Computed values

[r²SCAN] Ce3Ru4Al12 (P63/mmc): bare Drude plasma energy = 1.31 eV, minimum Drude plasma frequency over polarization directions = 0.71 eV, lowest-energy plasmon = 16.22 eV, absorptance averaged over the solar spectrum in the opaque limit = 47 %, VLT (10 nm film) = 24 %, width of the energy range where the principal components of Re ε differ in sign = 0.00 eV
[r²SCAN] Au2 Sc1 Sr1 (Fm-3m): bare Drude plasma energy = 5.84 eV, lowest-energy plasmon = 8.74 eV, LSPR quality factor −ε′/ε″ (λ = 633 nm) = 0.40, absorptance averaged over the solar spectrum in the opaque limit = 38 %, VLT (10 nm film) = 42 %, mean imaginary part of the interband dielectric function from 800 to 2500 nm = 13
[r²SCAN] Ba2Pt6SiB (R-3m): bare Drude plasma energy = 2.71 eV, minimum Drude plasma frequency over polarization directions = 1.22 eV, lowest-energy plasmon = 12.21 eV, absorptance averaged over the solar spectrum in the opaque limit = 45 %, VLT (10 nm film) = 26 %, width of the energy range where the principal components of Re ε differ in sign = 0.00 eV
[r²SCAN] Bi1 C1 Y2 (R-3m): bare Drude plasma energy = 4.15 eV, minimum Drude plasma frequency over polarization directions = 1.21 eV, lowest-energy plasmon = 15.44 eV, absorptance averaged over the solar spectrum in the opaque limit = 47 %, width of the energy range where the principal components of Re ε differ in sign = 0.20 eV
[r²SCAN] Au6 Ga1 Si1 Sr2 (R-3m): bare Drude plasma energy = 4.67 eV, minimum Drude plasma frequency over polarization directions = 3.74 eV, lowest-energy plasmon = 9.93 eV, LSPR quality factor −ε′/ε″ (λ = 633 nm) = 0.63, absorptance averaged over the solar spectrum in the opaque limit = 35 %, VLT (10 nm film) = 34 %
[r²SCAN] Ru4 Sc11 (Fm-3m): bare Drude plasma energy = 1.64 eV, lowest-energy plasmon = 10.10 eV, absorptance averaged over the solar spectrum in the opaque limit = 48 %, VLT (10 nm film) = 20 %, mean imaginary part of the interband dielectric function from 800 to 2500 nm = 31
[r²SCAN] Ca3 Si1 Zn3 (C2/m): bare Drude plasma energy = 3.09 eV, minimum Drude plasma frequency over polarization directions = 2.07 eV, lowest-energy plasmon = 12.14 eV, LSPR quality factor −ε′/ε″ (λ = 633 nm) = 0.09, absorptance averaged over the solar spectrum in the opaque limit = 44 %, VLT (10 nm film) = 34 %
[r²SCAN] Ca6 Ga5 (Immm): bare Drude plasma energy = 3.35 eV, minimum Drude plasma frequency over polarization directions = 2.93 eV, lowest-energy plasmon = 11.22 eV, LSPR quality factor −ε′/ε″ (λ = 633 nm) = 0.84, absorptance averaged over the solar spectrum in the opaque limit = 35 %, VLT (10 nm film) = 42 %
[r²SCAN] Au2 Cu3 Zn2 (C2/m): bare Drude plasma energy = 7.58 eV, minimum Drude plasma frequency over polarization directions = 7.46 eV, LSPR quality factor −ε′/ε″ (λ = 633 nm) = 2.3, absorptance averaged over the solar spectrum in the opaque limit = 21 %, VLT (10 nm film) = 43 %, width of the energy range where the principal components of Re ε differ in sign = 0.00 eV
[r²SCAN] Bi1 Pd3 (I4/mmm): bare Drude plasma energy = 4.87 eV, minimum Drude plasma frequency over polarization directions = 4.28 eV, lowest-energy plasmon = 6.46 eV, LSPR quality factor −ε′/ε″ (λ = 633 nm) = 0.17, absorptance averaged over the solar spectrum in the opaque limit = 37 %, VLT (10 nm film) = 22 %
[r²SCAN] PbS (Pm-3m): bare Drude plasma energy = 1.68 eV, lowest-energy plasmon = 0.46 eV, width Δ(ħω) of the transparency band above the plasmon = 0.53 eV, absorptance averaged over the solar spectrum in the opaque limit = 60 %, VLT (10 nm film) = 31 %, mean imaginary part of the interband dielectric function from 800 to 2500 nm = 1.5
[r²SCAN] Fe5 Rh1 (Cmmm): bare Drude plasma energy = 5.08 eV, minimum Drude plasma frequency over polarization directions = 4.34 eV, lowest-energy plasmon = 8.91 eV, LSPR quality factor −ε′/ε″ (λ = 633 nm) = 0.17, absorptance averaged over the solar spectrum in the opaque limit = 37 %, VLT (10 nm film) = 22 %
[r²SCAN] Ca3Mg7Cu4 (C2/m): bare Drude plasma energy = 4.70 eV, minimum Drude plasma frequency over polarization directions = 3.86 eV, lowest-energy plasmon = 10.77 eV, LSPR quality factor −ε′/ε″ (λ = 633 nm) = 2.4, absorptance averaged over the solar spectrum in the opaque limit = 18 %, VLT (10 nm film) = 42 %
[r²SCAN] Ga6 Pt1 Rh5 (Immm): bare Drude plasma energy = 5.87 eV, minimum Drude plasma frequency over polarization directions = 4.74 eV, lowest-energy plasmon = 18.64 eV, absorptance averaged over the solar spectrum in the opaque limit = 43 %, VLT (10 nm film) = 32 %, width of the energy range where the principal components of Re ε differ in sign = 0.00 eV
[r²SCAN] Sr3Pt3Zn2 (Cmcm): bare Drude plasma energy = 2.98 eV, minimum Drude plasma frequency over polarization directions = 2.50 eV, lowest-energy plasmon = 7.05 eV, LSPR quality factor −ε′/ε″ (λ = 633 nm) = 0.09, absorptance averaged over the solar spectrum in the opaque limit = 45 %, VLT (10 nm film) = 35 %
[r²SCAN] Pd2 Sr6 Zn1 (P-31m): bare Drude plasma energy = 1.96 eV, minimum Drude plasma frequency over polarization directions = 1.87 eV, lowest-energy plasmon = 5.05 eV, LSPR quality factor −ε′/ε″ (λ = 633 nm) = 1.1, absorptance averaged over the solar spectrum in the opaque limit = 38 %, VLT (10 nm film) = 55 %
[r²SCAN] Al3 Ca1 Pd2 (Cmcm): bare Drude plasma energy = 4.44 eV, minimum Drude plasma frequency over polarization directions = 3.73 eV, lowest-energy plasmon = 13.55 eV, LSPR quality factor −ε′/ε″ (λ = 633 nm) = 0.19, absorptance averaged over the solar spectrum in the opaque limit = 41 %, VLT (10 nm film) = 33 %
[r²SCAN] SrPd4BiAs2 (P4/mmm): bare Drude plasma energy = 4.60 eV, minimum Drude plasma frequency over polarization directions = 4.16 eV, lowest-energy plasmon = 13.10 eV, LSPR quality factor −ε′/ε″ (λ = 633 nm) = 0.16, absorptance averaged over the solar spectrum in the opaque limit = 44 %, VLT (10 nm film) = 40 %
[r²SCAN] Hf1 Nb1 Pt4 (C2/m): bare Drude plasma energy = 4.54 eV, minimum Drude plasma frequency over polarization directions = 3.93 eV, lowest-energy plasmon = 12.13 eV, absorptance averaged over the solar spectrum in the opaque limit = 50 %, VLT (10 nm film) = 22 %, width of the energy range where the principal components of Re ε differ in sign = 0.00 eV
[r²SCAN] Al2 Ca1 Sc1 (P4/mmm): bare Drude plasma energy = 4.24 eV, minimum Drude plasma frequency over polarization directions = 3.95 eV, lowest-energy plasmon = 13.19 eV, absorptance averaged over the solar spectrum in the opaque limit = 44 %, VLT (10 nm film) = 19 %, width of the energy range where the principal components of Re ε differ in sign = 0.00 eV
[r²SCAN] SrCaPd10 (Pmmm): bare Drude plasma energy = 4.61 eV, minimum Drude plasma frequency over polarization directions = 4.18 eV, lowest-energy plasmon = 7.64 eV, LSPR quality factor −ε′/ε″ (λ = 633 nm) = 0.57, absorptance averaged over the solar spectrum in the opaque limit = 34 %, VLT (10 nm film) = 27 %
[r²SCAN] Ag1 Au1 Sc2 (Fm-3m): bare Drude plasma energy = 4.78 eV, lowest-energy plasmon = 11.24 eV, LSPR quality factor −ε′/ε″ (λ = 633 nm) = 0.42, absorptance averaged over the solar spectrum in the opaque limit = 42 %, VLT (10 nm film) = 58 %, mean imaginary part of the interband dielectric function from 800 to 2500 nm = 16
[r²SCAN+rVV10] Ba12 Ga3 O4 (Im-3): bare Drude plasma energy = 1.70 eV, absorptance averaged over the solar spectrum in the opaque limit = 53 %, VLT (10 nm film) = 45 %, mean imaginary part of the interband dielectric function from 800 to 2500 nm = 23
[r²SCAN+rVV10] Au4 Bi3 Sb1 (Pm-3m): bare Drude plasma energy = 9.28 eV, lowest-energy plasmon = 9.44 eV, LSPR quality factor −ε′/ε″ (λ = 633 nm) = 0.81, absorptance averaged over the solar spectrum in the opaque limit = 17 %, VLT (10 nm film) = 13 %, mean imaginary part of the interband dielectric function from 800 to 2500 nm = 26